Al2B2P3As (P3m1, trigonal) was studied in HSE06, where its lowest optical phonon frequency at Γ (imaginary shown as negative) equals 67.39 1/cm.
Te2O5(100)/Ca2Si(001) was studied in r2SCAN+rVV10 with HSE06 band edges, where its valence band lineup (Te2O5 measured from Ca2Si) equals -2.73 eV and its conduction band lineup (Te2O5 measured from Ca2Si) equals -0.07 eV.
ZrPa3Cs3Te8 (R-3m, rhombohedral) was studied in r2SCAN+rVV10, where its density of states at the Fermi level equals 0.52 per eV per atom.
Ba2Bi2O7 (Imma) was studied in r2SCAN, where its r.m.s. amplitude of vibration of barium parallel to the a axis at 298 K equals 0.082 Å, its u_rms(Ba) along b at 298 K equals 0.095 Å, its root-mean-square displacement of barium along the c axis at 298 K equals 0.113 Å, its r.m.s. amplitude of vibration of bismuth parallel to the a axis at 298 K equals 0.062 Å, its u_rms(Bi) along b at 298 K equals 0.062 Å and its root-mean-square displacement of bismuth along the c axis at 298 K equals 0.063 Å.
AlV3Nb2 (P63/mmc, hexagonal) was studied in r2SCAN, where its average Nb Bader charge equals 0.34 e, its average V Bader charge equals -0.14 e and its average Al Bader charge equals -0.26 e.
Within rVV10, Hf2ZrS2Se4 (C2/m) is found to have an E_f of -1.43 eV/atom.
TaNb2Sn (P4/mmm) was studied in r2SCAN, where its computed band gap equals 0.00 eV.
Within r2SCAN+U+rVV10, NiTl2Cl5 (P4/mmm, tetragonal) is found to have a centre of gravity of the occupied Cl 3p states with respect to the top of the valence band of -1.83 eV.
Rb3NaMn2O8 (P-3m1) was studied in r2SCAN+U, where its effective density of states at the valence band edge at 300 K equals 1.7e+20 per cm³, its E(VB) − E(VB−1) in the spin channel of the valence-band maximum equals 0.03 eV and its absolute VBM↑–VBM↓ separation equals 1.49 eV.
Within HSE06, YAl3C3 (P63/mmc) is found to have a computed band gap of 0.60 eV.
C18H18Cl2F4N2Pd (P-1, triclinic) was studied in HSE06, where its computed minimum direct band gap equals 3.91 eV and its computed E_gap with SO coupling equals 3.83 eV.
Within r2SCAN, RuMn3Y2Si4 (P-4m2, tetragonal) is found to have a magnetic moment of 0.31 μB per atom.
AlLuSi (Cmcm, orthorhombic) was studied in r2SCAN, where its CIE L* equals 78, its CIE a* equals 2, its CIELAB b* equals -1 and its chroma C* equals 2.
Within r2SCAN, LaAsO (P21/m, monoclinic) (remark: metallic, and in good metals electrons carry most of the heat) is found to have a Pugh ratio (K/G) of 2.16, a v_l of 3.47 km/s, a transverse sound velocity of 1.85 km/s, an average sound speed v_avg of 2.07 km/s, a Debye temperature of 225 K and a minimum phonon thermal conductivity of 0.53 W/m·K.
Rh5Ni4 (I4/mmm, tetragonal) was studied in r2SCAN + spin-orbit coupling, where its magneto-crystalline anisotropy energy density K_MCA equals -0.89 MJ/m³, its magnetocrystalline anisotropy (MCA) equals -0.070 meV per magnetic atom and its spin-only magnetisation equals 0.77 T.
MoWGaO6 (Pc, monoclinic) was studied in r2SCAN+U, where its volumetric mass density equals 7.51 g cm⁻³.
Within optB88-vdW, lakargiite (ZrCaO3) is found to have a computed E_g (direct) of 4.006 eV.
Within r2SCAN, Sn5Ce2 (Cmmm, orthorhombic) is found to have a D(E_F) with spin-orbit interaction of 0.59 per eV per atom.
Ga5N2P2As (Imm2, orthorhombic) was studied in PET-MAD-S 1.6+D3(BJ) (machine-learned potential), where its atomic volume equals 16.4 Å^3/atom.
C14H10BrNO2 (P-1) was studied in r2SCAN+rVV10, where its N 2p orbital occupancy per atom equals 3.2, its centre of gravity of the occupied N 2p states with respect to the top of the valence band equals -5.88 eV, its Br 4p orbital occupancy per atom equals 5.0 and its centre of gravity of the occupied Br 4p states with respect to the top of the valence band equals -2.73 eV.
a TaP(101) contact to As2Te3(100) was studied in r2SCAN+rVV10 with HSE06 band edges (remark: this method failed a lab check: a barrier's change between two metals on one substrate), where its barrier height Φ_Bn equals 0.66 eV and its barrier height Φ_Bp equals 0.01 eV.
Within PBEsol, Ni4Ti4Ge7(2 1 1) surface (I4/mmm, tetragonal) (without spin polarization) is found to have a surface energy per unit area of 1.67 J m⁻².
Within r2SCAN, AlB2-type TiU2 is found to have a bulk modulus B_0 of 138 GPa.
NiGeO3 (R-3, rhombohedral) was studied in r2SCAN+U, where its volumetric mass density equals 6.18 g cm⁻³ and its decomposition energy ΔE_d (compound minus competing phases) equals 25 meV atom⁻¹.